Calculations on CuO2Br (space group R-3m, No. 166) with PBEsol+DMFT yield a coefficient of the T-linear term in the electronic heat capacity of 26.344 mJ/(mol K²).